{"formula": "orthorhombic zinc beryllium selenide (ZnBeSe2)", "sg": "Pna2_1, No. 33", "xc": "DFT-r2SCAN", "ρ [g cm⁻³]": 4.88, "energy above the convex hull of competing phases [meV per atom]": 13, "cohesive energy (E_coh) [eV/atom]": 3.46}
{"formula": "YMg3Pt", "sg": "P21/m", "xc": "DFT-r2SCAN", "reflectance at 450 nm [%]": 59, "reflectance at 550 nm [%]": 66, "reflectance at 633 nm [%]": 65, "reflectance at 650 nm [%]": 65}
{"formula": "monoclinic Cd4Hg6Se4TeS5", "sg": "Pm, No. 6", "xc": "DFT-HSE06", "remark": "doubtful: it includes the strain energy of another functional's geometry", "alloy formation enthalpy from the R3m parent compounds Cd2Hg3Se2Te3 and Cd2Hg3Se2S3 [meV per atom]": 19.19}
{"formula": "triclinic gold gallium silicide (Au6GaSi)", "sg": "P-1, No. 2", "xc": "DFT-r2SCAN", "principal EFG component V_zz at the Ga site [×10²¹ V/m²]": 9.91, "(V_xx − V_yy)/V_zz at the Ga site": 0.92, "size of the Ga NMR quadrupolar coupling C_Q [MHz]": 41.0, "highest zero-field quadrupole resonance frequency of the Ga nuclei [MHz]": 23.2, "principal EFG component V_zz at the Si site [×10²¹ V/m²]": 4.62, "(V_xx − V_yy)/V_zz at the Si site": 0.65}
{"formula": "triclinic C10H11NTe", "sg": "P-1, No. 2", "case": "at a pressure of 2 GPa", "xc": "rVV10", "remark": "doubtful: the cell isn't fully relaxed", "electron effective mass m* [m0]": 1.77}
{"formula": "Sc3Mn3Al7Si5", "sg": "P63/mmc", "xc": "DFT-r2SCAN", "modulus of elasticity in shear [GPa]": 111, "Young's modulus of elasticity [GPa]": 257, "Poisson's ratio σ": 0.16, "ρ [g cm⁻³]": 3.95, "modulus of hydrostatic compression [GPa]": 126, "universal anisotropy": 0.01}
{"formula": "HoTiGe", "sg": "P4/nmm", "case": "(001) surface, 7.6 Å film", "xc": "PBEsol+SOC", "magnetization M [Bohr magnetons per atom]": 1.00}
{"formula": "orthorhombic Ba2Mg2B2TeO10", "sg": "Cmce, No. 64", "xc": "r2SCAN shifted to the HSE06 gap", "zero-frequency electronic refractive index": 1.78, "ε_∞": 3.17, "refractive index at a wavelength of 589 nm": 1.80, "static electronic birefringence": 0.031, "birefringence value (Δn) at λ = 589 nm": 0.033, "V-number": 55}